junction between Al0.75In0.25P and Ga0.9375In0.0625As, coherently strained to (001)-oriented GaAs; HSE06 + SOC; electron barrier from the first layer into the second: -0.002 eV; hole barrier from the first layer into the second: -0.856 eV; theoretical first layer's gap: 2.049 eV; theoretical second layer's gap: 1.191 eV
BaAu2ZnIn (F222); PBEsol; density of states within about 0.4 eV of the Fermi level: 0.528 states/eV per atom
NiK2P2O6 (R-3m); r²SCAN+U; electron density of states mass: 26 m_e; effective density of conduction states at 300 K: 3.3e+21 per cm³; distance to the next conduction band of its spin: 0.00 eV; hole mass: 2.4 m_e; hole density of states mass: 9.5 m_e; effective density of valence states at 300 K: 7.3e+20 per cm³
Bi2K3CsO5 (Cm); r²SCAN; mean electron mass: 1.40 m_e
Zn2GeAs4 (Pnma); r²SCAN; elastic constant (C11): 102 GPa; elastic constant (C12): 24.1 GPa; elastic constant (C13): 35.5 GPa; elastic constant (C22): 116 GPa; elastic constant (C23): 46.7 GPa; elastic constant (C33): 103 GPa
ThCr2Si2-type Co2SrSi2, ε_biax = +1% in the (001) plane; MACE-MPA-0 (machine-learned potential); lowest optical phonon at the zone centre (negative if imaginary): 141.8 cm⁻¹
GaBa2GeN (P21/m); r²SCAN+rVV10; percent change of axes for 1 percent of volume (a): 0.28; percent change of axes for 1 percent of volume (b): 0.27; percent change of axes for 1 percent of volume (c): 0.48
Zn3In2Te6 (R3); HSE06 + SOC; undoped Seebeck coefficient (900 K): -348 μV/K
Ca2Ge (Pnma), interstitial Li, in the growth that favours it most; r²SCAN with HSE06 band edges; formation energy with Fermi level at valence band top (charge +1): 0.47 eV; formation energy with Fermi level at valence band top (charge 0): 1.20 eV
Sr4Te3 (R-3m); r²SCAN; lattice constant a: 4.674 Å; lattice constant c: 46.04 Å; density: 4.194 g/cm³; mean distance to the nearest neighbour: 3.333 Å; shortest distance between two atoms: 3.328 Å
SnAgY (P63mc); PBEsol + SOC; resistivity rise at 300 K: 0.35 % per K; resistivity at 77 K: 5.1 μΩ cm; resistivity of 8nm wire along best of three axes at 300 K: 71 μΩ cm; current weighted mean free path at 300 K: 26 nm; Drude lifetime at 300 K: 43 fs; electronic thermal conductivity by Wiedemann Franz at 300 K: 26 W/(m K)
Rh9Y4Si5 (R-3m); r²SCAN; mean Bader charge (Y): 1.73 e; mean Bader charge (Rh): -1.06 e; mean Bader charge (Si): 0.53 e
Ag3AsS4 (I-42m); PBEsol; elastic constant C33: 76.17 GPa; elastic constant C44: 18.07 GPa; Poisson's ratio (Hill average): 0.398; longitudinal speed of sound in a polycrystal: 4.096 km/s; transverse speed of sound in a polycrystal: 1.688 km/s; elastic Debye temperature: 203.4 K
rock-salt NaI(100) on tetragonal Ca4As2O(001); r²SCAN+rVV10; work of separation: 0.719 J/m²; shortest distance across: 3.06 Å; interface dipole: 0.361 eV
wurtzite-stannite MgCu2SiSe4, (010) surface plane; the study of adsorption in HSE06 (starting from r²SCAN's structures); adsorption energy of O by HSE06: 1.08 eV; adsorption energy of S by HSE06: 1.16 eV; adsorption energy of O less that of S by HSE06: -0.08 eV
Ru2NbIn (Fm-3m), (111) surface, ending in Ru over Nb and, on the other side, ending in In over Ru; r²SCAN; mean surface energy: 2.84 J/m²; mean tensile surface stress averaged over directions: 3.8 N/m
Ga2CaSe4 (I422), Ga-site Mg, optimal growth conditions for forming the defect; r²SCAN+rVV10 with HSE06 band edges (remark: further charges may be stable); formation energy with Fermi level at valence band top (charge 0): 1.31 eV; formation energy with Fermi level at valence band top (charge -1): 1.80 eV
MnTi2SbO8 (Cmmm), 121Sb Mössbauer spectrum; r²SCAN; isomer shift against InSb (Sb): 8.02 mm/s; quadrupole coupling (Sb): 2.69 mm/s; field gradient Vzz (Sb): -6.14 ×10²¹ V/m²; field gradient's asymmetry (Sb): 0.31
Ca6SbSe4 (Cmcm); HSE06; theoretical band gap: 0.16 eV
CmCuZnAs2 (P3m1); r²SCAN; net moment: 7 μB per formula unit; magnetisation: 0.82 T; spin polarisation at Fermi level: 100 %
Cd3Be3S5Se (P3m1); PBEsol; lowest optical phonon at the zone centre (negative if imaginary): 26.33 cm⁻¹; mean electronic relative permittivity: 6.098; mean lattice thermal conductivity at 300 K: 4.551 W/(m K); lattice thermal conductivity across the c axis at 300 K: 5.798 W/(m K); mean lattice thermal conductivity at 300 K with a single isotope of each element: 4.711 W/(m K); long-wavelength refractive index (mean over directions): 2.469
Cu2Pd6Mg (P42/mnm); r²SCAN; resistivity times mean free path along worst axis: 12.9 ×10⁻¹⁶ Ω m²
SnTiTe4 (Cmc21); r²SCAN+rVV10; energy of formation: -0.46 eV/atom
CrTi5 (P-1); r²SCAN; density: 4.993 g/cm³; mean distance to the nearest neighbour: 2.536 Å; lattice constant a: 2.867 Å; lattice constant b: 5.356 Å; lattice constant c: 6.770 Å; mean distance from the Cr site to its 8 nearest neighbours: 2.646 Å
LuTlS2 (R-3m), hole transport; r²SCAN + SOC; Seebeck coefficient at 300 K (doping 1e+18 per cm³): 384 μV/K; Seebeck coefficient at 300 K (doping 1e+19 per cm³): 195 μV/K; Seebeck coefficient at 300 K (doping 1e+20 per cm³): 61 μV/K
ZrMg2S3O (Cm); PBEsol; volume: 20.8 Å³/atom
Sc2Te3 (P-31c), electrons as charge carriers; HSE06 + SOC; highest power factor over relaxation time (300 K): 22 ×10¹⁰ W/(m K² s); highest power factor over relaxation time (600 K): 32 ×10¹⁰ W/(m K² s); highest power factor over relaxation time (900 K): 38 ×10¹⁰ W/(m K² s)
U2Ca3SrN6 (C2/m); r²SCAN; hole mass (along b): 28 m_e
TeSe4 (Cc); HSE06 + SOC; undoped Seebeck coefficient (best conducting, 600 K): 430 μV/K; undoped Seebeck coefficient (best conducting, 900 K): 318 μV/K; undoped Seebeck coefficient (second, 600 K): 353 μV/K; undoped Seebeck coefficient (second, 900 K): 277 μV/K; undoped Seebeck coefficient (third, 600 K): -962 μV/K; undoped Seebeck coefficient (third, 900 K): -642 μV/K
Y4N2SeS2 (C2/m); HSE06; theoretical least direct gap: 2.34 eV; theoretical band gap with spin-orbit coupling: 2.27 eV
Ag3LiI4 (I-42m); PBEsol; lowest optical phonon at the zone centre (negative if imaginary): 27.33 cm⁻¹; mean electronic relative permittivity: 4.791; long-wavelength refractive index (mean over directions): 2.189; birefringence (extraordinary less ordinary index): -0.001
Ac2NI2Cl (Ibam), 300 K; r²SCAN+rVV10; cubic forces at classical thermal displacements percent of harmonic: 15; four phonon percent of heat carrying phonons scattering: 7; tunnelling percent of conductivity: 7